Mn4Si7 (P-4c2), O_i; DFT (r2SCAN); relaxation volume of one O interstitial: 9.3 Å^3; M_tot(host cell + one O atom) − M_tot(host cell): 0.00 Bohr magnetons